According to r2SCAN+U, Ac3Cu2CoO9 [P-3m1] has a convex hull distance ΔE_hull of 19 meV atom⁻¹, an electronic density of states at the Fermi level N(E_F) of 0.05 per eV per atom, a Sommerfeld parameter γ from the bare DOS at E_F of 2.0 mJ/(mol K²), a D_calc of 9.32 g cm⁻³ and an E_form (SOC) of -2.403 eV per atom.
According to r2SCAN, cubic Ir7Sc4Ge6 [Im-3m] has a vibrational entropy at 50 K of 49 J/(mol K), a vibrational entropy at 100 K of 180 J/(mol K), a vibrational entropy at 200 K of 405 J/(mol K), a vibrational entropy at 298 K of 559 J/(mol K), a vibrational entropy at 600 K of 847 J/(mol K) and a vibrational entropy at 1000 K of 1061 J/(mol K).
At the r2SCAN level, hexagonal Zr4PN3 [P63/mmc] shows a convex hull distance ΔE_hull of 85 meV atom⁻¹, an E_coh per atom of 6.83 eV per atom, an electronic density of states at the Fermi level N(E_F) of 0.20 per eV per atom, a Sommerfeld parameter γ from the bare DOS at E_F of 3.68 mJ/(mol K²) and a D_calc of 6.71 g cm⁻³.
According to r2SCAN, monoclinic ordered In0.25Ga0.75N [Cm] has a mean atomic volume V_at (T = 300 K) of 12.48 A^3/atom, a density at 300 K of 6.32 g cm⁻³, a bulk modulus without zero-point or thermal effects of 177 GPa, a bulk modulus K at T = 0 K of 173 GPa, a bulk modulus K at T = 300 K of 172 GPa and a constant-pressure heat capacity at 300 K of 36.6 J/(mol K).